Within PBEsol, sodium lanthanum oxide (NaLaO2) (R3m) is found to have a unit cell volume (hexagonal axes) of 201.1 Å³, a number of atoms in the cell of 12 and a volume per atom of 16.76 Å³.
Within r2SCAN, La2Y2PtCu3 (Pmm2) is found to have a unit cell volume (8 atoms) of 187.9 Å³.
Within r2SCANh, PbBi3Ge5O14(AsO4) (P1) is found to have a unit cell volume (28 atoms) of 426.2 Å³.
ordered Sn0.5Ge2.5C (R3m) was studied in optB88-vdW, where its unit cell volume (hexagonal axes) equals 477.3 Å³ and its number of atoms in the cell equals 24.
Within r2SCAN+U, sodium manganese pyrophosphate (Na2MnP2O7) (P-1) is found to have a unit cell volume (24 atoms) of 289.7 Å³.
NaAlH4 (I41/a) was studied in HSE06, where its unit cell volume (Z = 4) equals 273.8 Å³.
Within r2SCAN, MgCd3Zn2S6 (P3m1) is found to have a unit cell volume of 275.4 Å³, a number of atoms in the cell of 12 and a volume per atom of 22.95 Å³.
BaAuSb (P6_3/mmc) was studied in PBEsol, where its unit cell volume equals 180.2 Å³ and its number of atoms in the cell equals 6.